First-principles data

| Crystal | Symmetry | Case | Method | Single-grain lattice thermal conductivity κl (a axis, 100 nm grain) [W/mK] | Phonon thermal conductivity in the b direction inside one 100 nm grain [W/mK] | Lattice thermal conductivity κL of an individual 100 nm crystallite along the c axis [W/mK] |
|---|---|---|---|---|---|---|
| I-copper tungsten selenide | - | at T = 300 K | r2SCAN+rVV10 | 4.1 | 4.1 | 0.68 |
| Ca4SeS3 | P2/c, #13 | at T = 300 K | DFT-r2SCAN | 5.3 | 5.0 | 5.6 |
| magnesium wolframate (MgWO4) | P2/c, #13 | at T = 300 K | DFT-r2SCAN | 5.2 | 4.3 | 4.4 |
| LiLaS2 | P21/c, #14 | at T = 300 K | DFT-r2SCAN | 1.3 | 1.2 | 1.2 |